## Ge2 Pt1 Zr2 (space group P4/mbm, No. 127)
r2SCAN results
E_hull: 129 meV per atom
cohesion energy: 5.86 eV/atom
DOS at EF: 0.57 per eV per atom
bare electronic specific heat coefficient γ: 6.65 mJ/(mol K²)
density: 9.76 g/cm3
heat of formation with spin-orbit effects included: -0.886 eV/atom

## Y2ScAl3 (space group P4/mmm)
r2SCAN results
E_hull: 41 meV per atom
cohesion energy: 4.29 eV/atom
DOS at EF: 0.40 per eV per atom
bare electronic specific heat coefficient γ: 5.70 mJ/(mol K²)
density: 3.83 g/cm3

## K3 P2 Pt1 (space group C2/c, No. 15)
r2SCAN+rVV10 results
E_hull: 48 meV per atom
cohesion energy: 3.20 eV/atom
DOS at EF: 0.13 per eV per atom
bare electronic specific heat coefficient γ: 1.86 mJ/(mol K²)
density: 3.65 g/cm3
heat of formation with spin-orbit effects included: -0.523 eV/atom

## Ag1 As4 La2 Pt3 (space group P4̄m2, No. 115)
r2SCAN results
E_hull: 110 meV per atom
cohesion energy: 4.88 eV/atom
DOS at EF: 0.27 per eV per atom
bare electronic specific heat coefficient γ: 6.3 mJ/(mol K²)
density: 10.45 g/cm3
heat of formation with spin-orbit effects included: -0.935 eV/atom

## Na2 Np1 Pd2 S4 (space group C2/m, No. 12)
r2SCAN results
E_hull: 130 meV per atom
cohesion energy: 4.09 eV/atom
DOS at EF: 0.31 per eV per atom
bare electronic specific heat coefficient γ: 6.57 mJ/(mol K²)
density: 5.63 g/cm3
heat of formation with spin-orbit effects included: -1.144 eV/atom

## B6 Co12 Ho1 (space group R3̄m, No. 166)
r2SCAN results
E_hull: 26 meV per atom
DOS at EF: 0.59 per eV per atom
bare electronic specific heat coefficient γ: 26.2 mJ/(mol K²)
density: 8.43 g/cm3
total moment (4f moments not included): 9.56 μB per formula unit

## Ca2Zn3Ga4Sn (space group P-4m2)
r2SCAN results
E_hull: 51 meV per atom
cohesion energy: 2.69 eV/atom
DOS at EF: 0.19 per eV per atom
bare electronic specific heat coefficient γ: 4.5 mJ/(mol K²)
density: 5.60 g/cm3
heat of formation with spin-orbit effects included: -0.367 eV/atom

## Mo3 Si4 (space group I4/mmm, No. 139)
r2SCAN results
E_hull: 34 meV per atom
cohesion energy: 5.49 eV/atom
DOS at EF: 0.24 per eV per atom
bare electronic specific heat coefficient γ: 3.92 mJ/(mol K²)
density: 6.94 g/cm3

## Ag1 Ba1 Ge2 Mg1 (space group I4̄m2, No. 119)
r2SCAN results
E_hull: 0.0 meV per atom
cohesion energy: 3.35 eV/atom
DOS at EF: 0.26 per eV per atom
bare electronic specific heat coefficient γ: 3.05 mJ/(mol K²)
density: 5.83 g/cm3

## SrCu3Ge2 (space group C2/m)
r2SCAN results
E_hull: 56 meV per atom
cohesion energy: 3.82 eV/atom
DOS at EF: 0.41 per eV per atom
bare electronic specific heat coefficient γ: 5.76 mJ/(mol K²)
density: 6.63 g/cm3

## Ba1 Cu3 In2 (space group Cmcm, No. 63)
r2SCAN results
E_hull: 165 meV per atom
cohesion energy: 3.25 eV/atom
DOS at EF: 0.44 per eV per atom
bare electronic specific heat coefficient γ: 6.24 mJ/(mol K²)
density: 7.12 g/cm3

## Ga2 Nb1 Rh5 Y2 (space group P4/mbm, No. 127)
r2SCAN results
E_hull: 22 meV per atom
cohesion energy: 5.55 eV/atom
DOS at EF: 0.37 per eV per atom
bare electronic specific heat coefficient γ: 8.8 mJ/(mol K²)
density: 9.10 g/cm3